ErCuSb2 (P4/nmm) | r2SCAN meta-GGA | unit-cell volume (8 atoms): 178.7 Å³ | volume per atom: 22.34 Å³
ordered GaSe0.5S0.5 (R3m) | MACE-MPA-0+D3(BJ) (machine-learned potential) | unit-cell volume (hexagonal axes, 12 atoms): 281.9 Å³
Al2BiTiO6 (R3) | GGA-PBEsol | unit-cell volume (hexagonal axes, 30 atoms): 308.9 Å³
inverse Heusler NiMn2Ge | r2SCAN meta-GGA | unit-cell volume (Z = 4): 206.4 Å³
Mg5Ru (C2/m) | r2SCAN meta-GGA | unit-cell volume: 231.4 Å³ | number of atoms in the cell: 12 | volume per atom: 19.28 Å³
HgTe (P3221) | HSE06 hybrid DFT | unit-cell volume: 200.3 Å³ | number of atoms in the cell: 6
ZrTiO4 (I-4m2) | rigid-ion Morse (force field) | unit-cell volume (12 atoms): 155.0 Å³
Mn2AlSn2 (Cmce) | GGA-PBE | unit-cell volume (40 atoms): 688.0 Å³ | volume per atom: 17.20 Å³
Sn7C (P-43m) | HSEsol | unit-cell volume: 228.4 Å³ | number of formula units Z: 1
ScAuK2I6 (P4/mmm) | r2SCAN+rVV10 | unit-cell volume: 396.2 Å³ | number of formula units Z: 1 | volume per atom: 39.62 Å³
rock-salt zirconium monosulfide (Fm-3m) | GFN1-xTB (tight binding) | unit-cell volume: 164.2 Å³ | number of atoms in the cell: 8 | volume per atom: 20.52 Å³
Nb3Hf3C4 (P3m1) | GGA-PBEsol | unit-cell volume (10 atoms): 139.5 Å³
TaCrTe4 (Pmn21) | rev-vdW-DF2 | unit-cell volume: 319.5 Å³ | number of formula units Z: 2 | volume per atom: 26.63 Å³
tungsten monocarbide (P4/nmm) | GGA-PBEsol | unit-cell volume: 41.07 Å³ | number of atoms in the cell: 4
ZrMoO5 (C2/c) | r2SCAN meta-GGA | unit-cell volume (28 atoms): 461.7 Å³ | volume per atom: 16.49 Å³
CaHfPt2As2 (P63/mmc) | r2SCAN meta-GGA | unit-cell volume (12 atoms): 235.4 Å³